formula  space group  case  functional  remark  result
ordered CdS0.75Te0.25  Cm  -1.5% uniaxial strain along [100]  HSEsol+SOC  -  mean atomic volume 27 Å³/atom
RbGe3NbO9  P-6c2  -  r2SCAN  signs depend on the cell's orientation  Pockels coefficient r22 -0.89 pm/V
interface between Co(0001) and LaInO3(001) (orthorhombic perovskite structure)  -  -  r2SCAN+rVV10 with HSE06 band edges  -  E_c − E_F at the interface 1.37 eV
spinel HgCr2Se4  -  V_Cr⁰, 28-atom cell  PBEsol  -  average DOS within approximately ±0.4 eV of the Fermi level 0.379 states/eV per atom; spin polarization near the Fermi level 62.32 %; total magnetization of the cell 18.14 μ_B; largest on-site spin moment 2.891 μ_B
Ir2CoSi  Cmcm  -  r2SCAN  -  rigidity modulus 109 GPa; elastic modulus 285 GPa; Poisson ratio 0.31; theoretical density 15.1 g/cc; B 248 GPa; universal anisotropic index 0.33
Sr3Al3Ge2SbO14  P321  -  r2SCAN  -  bulk modulus 109 GPa
ordered In0.4Al0.6As0.8Sb0.2  Imm2  -  PBEsol  -  computed energy gap 0.5 eV
Sr3Ga4O9  P-1  Mg on Ga's site, site 2i at 0.39 0.17 0.8  HSE06  further charges may be stable  (1+/0) thermodynamic transition level above the valence band edge 0.79 eV; (1+/0) thermodynamic transition level below the conduction band edge 3.90 eV; (0/1-) thermodynamic transition level above the valence band edge 0.96 eV; (0/1-) thermodynamic transition level below the conduction band edge 3.73 eV